Calculated properties

Crystal, Space group, Case, Functional, Result
Sc2InSn3, #141, -, DFT-r2SCAN, "electrons per atom (filled shells, Sc 3d) 2.0; band centre from the Fermi level (filled shells, Sc 3d) -1.57 eV; electrons per atom (filled shells, In 5s) 1.2; band centre from the Fermi level (filled shells, In 5s) -5.51 eV; electrons per atom (filled shells, In 5p) 2.1; band centre from the Fermi level (filled shells, In 5p) -3.66 eV"
Sc2MnCo5B2, P4/mbm, -, DFT-r2SCAN, volume 11.2 Å³/atom
Y3ONS2, #12, absolute temperature 300 K, DFT-r2SCAN, frequency below which heat is carried (50%) 66 cm-1; frequency below which heat is carried (90%) 157 cm-1
RbYbZrF7, #63, -, r2SCAN shifted to the HSE06 gap, calculated onset above band gap 0.05 eV; onset of direct absorption at 10 per μm 1.95 eV; direct absorption at 589 nm 54 per μm; efficiency of an ideal solar cell 0.5 μm thick by direct absorption 19.9 %
Zn(0001) in contact with NiSi2(110), -, -, r2SCAN+rVV10, work of separation 1.46 J/m²; work of adhesion (at most twice the metal's surface energy) 1.15 J/m²; contact angle 0 degrees; spacing 2.45 Å
V2RhIr, Cmmm, -, DFT-r2SCAN, elastic constant (C44) 178 GPa; elastic constant (C55) 141 GPa; elastic constant (C66) 143 GPa
RbPaGeO5, #15, -, DFT-r2SCAN, calculated least direct gap with spin-orbit coupling 3.28 eV
OsPtP4, P21, -, DFT-HSE06, calculated band gap 1.17 eV